DFT results

Crystal & Space group & Functional & 400–700 nm absorption cross section per volume of a sphere in water in the small-particle limit [μm²/μm³] & 700–1350 nm absorption cross section per volume of a sphere in water in the small-particle limit [μm²/μm³] \\
\hline
BaLaAg5Al5 & Pmmm & r²SCAN & 17 & 6.0 \\
Ti4MoN4 & I4/m & r²SCAN & 15 & 3.7 \\
PaSi2 & P6/mmm & r²SCAN & 14 & 4.4 \\
Ni2SbSe3 & R-3m & r2SCAN+rVV10 & 19 & 5.0 \\
LaHfPt2Al & I-4m2 & r²SCAN & 20 & 5.4 \\
NbMoCo6 & P-6m2 & r²SCAN & 6.2 & 2.0 \\
Sr2AuZn3 & Fmmm & r²SCAN & 28 & 6.6 \\
SrCo4Si6 & I-42m & r²SCAN & 8.3 & 2.8 \\
TiPd8Sb2 & Immm & r²SCAN & 13 & 3.6 \\
Y4PdGe3 & Pmm2 & r²SCAN & 17 & 6.6 \\
Ag3Au2Zn4 & C2/m & r²SCAN & 25 & 0.68 \\
MnFeAl2 & Pmmm & r²SCAN & 12 & 5.8 \\
Cu2ZnGaS4 & I-42m & r²SCAN & 2.4 & 20 \\
Ba2Ag3P4 & Ibam & r²SCAN & 9.3 & 6.7 \\
Sc4PdAu2Zn & R-3m & r²SCAN & 26 & 9.1 \\
CaCu5-type ThCo5 & - & r²SCAN & 13 & 3.9 \\
Y2Rh & Pnma & r²SCAN & 16 & 6.3 \\
Sc5NiPt4 & P4/mmm & r²SCAN & 30 & 5.9 \\
CrRh4 & I4/m & r²SCAN & 7.0 & 2.2 \\
GeTeSe & C2/m & r2SCAN+rVV10 & 8.3 & 7.3 \\
Zn4Ga4Sn & C2/m & r²SCAN & 5.0 & 1.5 \\
CuZnAl4 & I41/amd & r²SCAN & 4.9 & 8.4 \\
Y3Au4Zn7 & C2/m & r²SCAN & 20 & 4.1 \\
Zr2Ni9Ge & P4/mmm & r²SCAN & 11 & 2.4 \\
ScMnGa & Imma & r²SCAN & 19 & 6.0 \\
Zr3CBi & Cmmm & r²SCAN & 15 & 6.0 \\
YFeSi3 & I4mm & r²SCAN & 12 & 3.8 \\
Ca3CuGa3Si2 & P-62m & r²SCAN & 14 & 3.9 \\
Pd2IrS2 & Ibam & r²SCAN & 14 & 4.9 \\
Ni2RhPd & Pmmm & r²SCAN & 12 & 2.7 \\
Pd2Au3Sn2 & C2/m & r²SCAN & 20 & 3.4 \\
Y5Ge3C & P63/mcm & r²SCAN & 15 & 6.3 \\